Calculations on CuAgAu2In2Al2Te8 (space group C2) with LC-ωPBE yield a unit-cell volume (32 atoms) of 950.1 Å³ and a volume per atom of 29.69 Å³.
Calculations on Mn5Ir4 (space group I4/mmm) with DFT-PBEsol (remark: not the ground state; doubtful) yield a unit-cell volume of 230.1 Å³ and a number of atoms in the cell of 18.
Calculations on cubic Lu$_2$HgS$_4$ (space group No. 227) with SevenNet-l3i5 (machine-learned potential) yield a unit-cell volume of 1386 Å³ and a number of atoms in the cell of 56.
With GAM, we obtain for tetragonal Ni$_4$InSn$_2$Sb (space group No. 139) a unit-cell volume (16 atoms) of 296.2 Å³.